Simulation summary

Formula, Symmetry, System, Method, Result
CsMn4As3, P4/mmm, -, r2SCAN+rVV10, largest atomic magnetic moment 3.96 μ_B; saturation magnetization 0.00 T; min(E_non-FM) − E_FM -393 meV per magnetic atom
SrAlH3 (strontium aluminum hydride), "P21/m, No. 11", -, hybrid DFT (HSE06), magnetic moment per atom 0.0 μ_B/atom
NaInSe2 (sodium indium selenide), "R-3m, No. 166", +3.6% (0001) biaxial strain, HSE06@PBE, theoretical lowest direct band-gap energy E_dir 1.735 eV
anatase TiO2, I41/amd, at 3 GPa, DFT (LDA), lowest Γ-point phonon frequency excluding acoustic modes (imaginary reported as negative) 157.0 cm⁻¹